First-principles data

Ta2Ga2Cu3CaO12 (Pn-3, cubic), 600 K by r2SCAN meta-GGA => cubic anharmonicity of the forces at classical thermal amplitudes as a percentage of the harmonic term 21, percentage of the inverse lifetime of heat-carrying phonons due to four-phonon collisions 8, percentage of κ_lat carried by phonon coherences 24
beta-LiVO5P, 300 K by r²SCAN+U => cubic anharmonicity of the forces at classical thermal amplitudes as a percentage of the harmonic term 14, percentage of the inverse lifetime of heat-carrying phonons due to four-phonon collisions 10, percentage of κ_lat carried by phonon coherences 17
Ca5SrSe6 (C2/m, monoclinic), 300 K by r²SCAN+rVV10 => cubic anharmonicity of the forces at classical thermal amplitudes as a percentage of the harmonic term 18, percentage of the inverse lifetime of heat-carrying phonons due to four-phonon collisions 9
Tb3FeAlS7 (P63), at 300 K by r2SCAN meta-GGA => cubic anharmonicity of the forces at classical thermal amplitudes as a percentage of the harmonic term 18, percentage of the inverse lifetime of heat-carrying phonons due to four-phonon collisions 23, percentage of κ_lat carried by phonon coherences 41
GaInZnTe2Se2 (P1, triclinic), 600 K by r²SCAN+rVV10 => cubic anharmonicity of the forces at classical thermal amplitudes as a percentage of the harmonic term 27, percentage of the inverse lifetime of heat-carrying phonons due to four-phonon collisions 16, percentage of κ_lat carried by phonon coherences 4
MgGeF6 (R-3, rhombohedral), 300 K by r2SCAN meta-GGA => cubic anharmonicity of the forces at classical thermal amplitudes as a percentage of the harmonic term 16, percentage of the inverse lifetime of heat-carrying phonons due to four-phonon collisions 12, percentage of κ_lat carried by phonon coherences 4
Al2MnTe4 (I-42m, tetragonal), 300 K by r²SCAN+rVV10 => cubic anharmonicity of the forces at classical thermal amplitudes as a percentage of the harmonic term 19, percentage of the inverse lifetime of heat-carrying phonons due to four-phonon collisions 11, percentage of κ_lat carried by phonon coherences 1
EuBr2 (P4/n, tetragonal), 300 K by r²SCAN+rVV10 => cubic anharmonicity of the forces at classical thermal amplitudes as a percentage of the harmonic term 22, percentage of the inverse lifetime of heat-carrying phonons due to four-phonon collisions 11, percentage of κ_lat carried by phonon coherences 44
AlYGeO5 (Pbam, orthorhombic), 300 K by r2SCAN meta-GGA => cubic anharmonicity of the forces at classical thermal amplitudes as a percentage of the harmonic term 13, percentage of the inverse lifetime of heat-carrying phonons due to four-phonon collisions 3, percentage of κ_lat carried by phonon coherences 6
Na5TaO5 (C2/c), at 300 K by r2SCAN meta-GGA => cubic anharmonicity of the forces at classical thermal amplitudes as a percentage of the harmonic term 19, percentage of the inverse lifetime of heat-carrying phonons due to four-phonon collisions 8, percentage of κ_lat carried by phonon coherences 15
scacchite (MnCl2), 300 K by r²SCAN+U+rVV10 => cubic anharmonicity of the forces at classical thermal amplitudes as a percentage of the harmonic term 22, percentage of the inverse lifetime of heat-carrying phonons due to four-phonon collisions 10, percentage of κ_lat carried by phonon coherences 3
Ir3Ca5O12 (P-62m, hexagonal), 300 K by r2SCAN meta-GGA => cubic anharmonicity of the forces at classical thermal amplitudes as a percentage of the harmonic term 16, percentage of the inverse lifetime of heat-carrying phonons due to four-phonon collisions 8, percentage of κ_lat carried by phonon coherences 3
ordered BaTe0.2S0.8 (C2/m, monoclinic), 300 K by r²SCAN+rVV10 => cubic anharmonicity of the forces at classical thermal amplitudes as a percentage of the harmonic term 19, percentage of the inverse lifetime of heat-carrying phonons due to four-phonon collisions 6, percentage of κ_lat carried by phonon coherences 5
CsPO2S (P-1, triclinic), 300 K by r²SCAN+rVV10 => cubic anharmonicity of the forces at classical thermal amplitudes as a percentage of the harmonic term 15
PSe (C2/m, monoclinic), 600 K by r²SCAN+rVV10 => cubic anharmonicity of the forces at classical thermal amplitudes as a percentage of the harmonic term 22, percentage of the inverse lifetime of heat-carrying phonons due to four-phonon collisions 37, percentage of κ_lat carried by phonon coherences 4
ordered Ge0.4375Si0.5625 (Pm, monoclinic), 600 K by r2SCAN meta-GGA => cubic anharmonicity of the forces at classical thermal amplitudes as a percentage of the harmonic term 20, percentage of the inverse lifetime of heat-carrying phonons due to four-phonon collisions 11
tau-AlMn, 600 K by r2SCAN meta-GGA => cubic anharmonicity of the forces at classical thermal amplitudes as a percentage of the harmonic term 21, percentage of the inverse lifetime of heat-carrying phonons due to four-phonon collisions 15, percentage of κ_lat carried by phonon coherences 1
murdochite-type MnMg6O8, 300 K by r²SCAN+U => cubic anharmonicity of the forces at classical thermal amplitudes as a percentage of the harmonic term 13, percentage of the inverse lifetime of heat-carrying phonons due to four-phonon collisions 4, percentage of κ_lat carried by phonon coherences 4
Ca3BN3 (P6_3/m, hexagonal), 300 K by r2SCAN meta-GGA => cubic anharmonicity of the forces at classical thermal amplitudes as a percentage of the harmonic term 14, percentage of the inverse lifetime of heat-carrying phonons due to four-phonon collisions 4, percentage of κ_lat carried by phonon coherences 3
SnCa2Br6 (P-31m, trigonal), 300 K by r²SCAN+rVV10 => cubic anharmonicity of the forces at classical thermal amplitudes as a percentage of the harmonic term 26, percentage of the inverse lifetime of heat-carrying phonons due to four-phonon collisions 18, percentage of κ_lat carried by phonon coherences 14
RhAs2 (P2_1/c, monoclinic), 600 K by r2SCAN meta-GGA => cubic anharmonicity of the forces at classical thermal amplitudes as a percentage of the harmonic term 18, percentage of the inverse lifetime of heat-carrying phonons due to four-phonon collisions 8, percentage of κ_lat carried by phonon coherences 1
ceria (CeO2), 300 K by r2SCAN meta-GGA => cubic anharmonicity of the forces at classical thermal amplitudes as a percentage of the harmonic term 12, percentage of the inverse lifetime of heat-carrying phonons due to four-phonon collisions 5, percentage of κ_lat carried by phonon coherences 4
GaNaGe2O6 (C2/c, monoclinic), 600 K by r2SCAN meta-GGA => cubic anharmonicity of the forces at classical thermal amplitudes as a percentage of the harmonic term 21, percentage of the inverse lifetime of heat-carrying phonons due to four-phonon collisions 24, percentage of κ_lat carried by phonon coherences 36
melilite-type Be2Y2SiO7, 600 K by r2SCAN meta-GGA => cubic anharmonicity of the forces at classical thermal amplitudes as a percentage of the harmonic term 20, percentage of the inverse lifetime of heat-carrying phonons due to four-phonon collisions 10, percentage of κ_lat carried by phonon coherences 22